orthorhombic vanadium(III) orthophosphate [Cmcm], temperature: 300, mass of: V, mass: 300.0
functional: Boltzmann equation in r2SCAN+U, with V's mass set to 300
remark: without scattering by spins
lattice thermal conductivity along b at 300 K by the Boltzmann equation in r2SCAN+U, with one element's mass changed: 17.95 W/(m K)
lattice thermal conductivity along c at 300 K by the Boltzmann equation in r2SCAN+U, with one element's mass changed: 15.36 W/(m K)

RuPtNiAl$_{3}$ [P4mm]
functional: r2SCAN
computed band gap: 0.0 eV

NaMg$_{2}$AlTe$_{4}$ [I-42m]
functional: r2SCAN
energy of formation: -0.9 eV per atom

C$_{17}$H$_{16}$N$_{2}$ [P-1], V$_{\mathrm{C}}$, Wyckoff site 2i, x = 0.15, y = 0.85, z = 0.67
functional: r2SCAN+rVV10 with HSE06 band edges
unpaired electrons (charge 0): 0.00
unpaired electrons (charge -1): 1